formula	symmetry	case	method	remark	magnetic moment [μB/atom]
TaWB2	Amm2	-	DFT-r2SCAN	-	0.00
rhombohedral Rb₃Cr₄F₁₂	R3̄, no. 148	-	r²SCAN+U	-	0.79
monoclinic NbVCl₄	P2/c, no. 13	-	r²SCAN+U+rVV10	-	0.00
cubic ThIr₂	Fd3̄m, no. 227	-	DFT-r2SCAN	-	0.00
lithium niobate-type zinc metagermanate	-	-	DFT-HSE06	-	0.00
rhombohedral WTeS	R3m, no. 160	-	r²SCAN+D4	-	0.00
NaCaPt2P2	P-6m2	-	DFT-PBEsol	-	0.00
tetragonal ThGeS	I4/mmm, no. 139	-	r²SCAN+rVV10	-	0.00
triclinic CuW₃TeI₅	P1̄, no. 2	-	r²SCAN+rVV10	-	0.00
RbTl2TaSe4	I-42m	-	r²SCAN+rVV10	-	0.00
tetragonal scandium niobate	P4/nbm, no. 125	-	r²SCAN+U	-	0.00
NaScMnH7	P1	-	DFT-PBE	-	0.00
lanarkite-type dilead molybdate	-	-	DFT-r2SCAN	-	0.00
Cs2PoI6	Fm-3m	-	r²SCAN+rVV10	-	0.00
tetragonal ScNi₂Si₃	I4/mmm, no. 139	-	DFT-r2SCAN	the magnetic order is undecided	0.06
trigonal BaRhH₂	P3₁21, no. 152	-	r²SCAN+rVV10	-	0.00
rhombohedral Ca₂PI	R3̄m, no. 166	-	DFT-r2SCAN	-	0.00
KCo2ScS4	P-3m1	-	DFT-r2SCAN	-	0.00
trigonal Ba₄Pt₃Au	P3̄m1, no. 164	-	DFT-r2SCAN	-	0.00
WRe3AlB4	Imm2	-	DFT-r2SCAN	-	0.00
hexagonal Sc₃V₂Ga₄	P6₃/mcm, no. 193	-	DFT-PBE	-	0.00
spinel lithium tetrachlorozincate	-	-	r²SCAN+rVV10	-	0.00
Hg3W7As2S12	P-6	-	DFT-HSE06	-	0.00
tetragonal VZr₂CN₂	I4mm, no. 107	constrained to the HfZr₂CN₂ lattice	DFT-PBEsol	-	0.20